First-principles data

Crystal  Space group  Method  Result
ThAu2  P6/mmm  rVV10  unit cell volume (Z = 1) 70.76 Å³
Ga2TiO5  Cmcm  PET-OMat-S (machine-learned potential)  unit cell volume 369.9 Å³; number of atoms in the cell 32; volume per atom 11.56 Å³
Rb2FeIO6  Fm-3m  r2SCAN+rVV10  unit cell volume (40 atoms) 503.2 Å³
LiRuF4  P2_1/c  r²SCAN  unit cell volume 133.6 Å³; number of atoms in the cell 12
La2Pd4Ga3Si  P-4m2  r²SCAN  unit cell volume (10 atoms) 193.2 Å³; volume per atom 19.32 Å³
4H-Ge  P63/mmc  r²SCAN  unit cell volume 182.8 Å³; number of atoms in the cell 8
Hg2SiTe4  Aem2  GGA-PBEsol  unit cell volume 880.1 Å³; number of formula units Z 4
Hf4Al2CN  P-3m1  GGA-PBEsol  unit cell volume 126.4 Å³; number of formula units Z 1
LaCoZr2N4  Cmcm  r²SCAN  unit cell volume (Z = 4) 409.9 Å³
BaSrSn2Se4  P2/m  rev-vdW-DF2  unit cell volume 244.5 Å³; number of formula units Z 1
HfCo6Ge3Si3  P-6m2  r²SCAN  unit cell volume 158.9 Å³; number of atoms in the cell 13
A15 Nb3Ga  Pm-3n  GGA-PBE  unit cell volume 139.0 Å³; number of atoms in the cell 8; volume per atom 17.37 Å³
TbN  Fm-3m  r2SCAN0  unit cell volume (8 atoms) 118.7 Å³
TaMoO5  C2/c  r2SCAN+U  unit cell volume 339.4 Å³; number of formula units Z 4
In2Al4As5Bi  P3m1  SOGGA  unit cell volume (12 atoms) 309.3 Å³
Al4SbAsBi2  I-4  MACE-MPA-0 (machine-learned potential)  unit cell volume 473.5 Å³; number of atoms in the cell 16; volume per atom 29.59 Å³
LiCo2Ni5  Fmm2  r²SCAN  unit cell volume (32 atoms) 338.6 Å³; volume per atom 10.58 Å³
ScP  P6_3/mmc  PET-MAD-S 1.6 (machine-learned potential)  unit cell volume 153.7 Å³; number of formula units Z 4
VRuRhZn  F-43m  BLYP  unit cell volume 226.7 Å³; number of atoms in the cell 16; volume per atom 14.17 Å³
BeLi2SiTe4  I-42m  mBEEF  unit cell volume 431.9 Å³; number of formula units Z 2
SnSeTe  I2_12_12_1  PET-OMat-S (machine-learned potential)  unit cell volume 456.6 Å³; number of formula units Z 4
3R-MoSSe  R3m  LDA  unit cell volume (hexagonal axes) 161.2 Å³; number of atoms in the cell 9; volume per atom 17.91 Å³
BaZn(CO3)F2  P6_3/m  r²SCAN  unit cell volume 200.2 Å³; number of formula units Z 2
PbSe  Cmcm  rev-vdW-DF2  unit cell volume (8 atoms) 229.6 Å³; volume per atom 28.70 Å³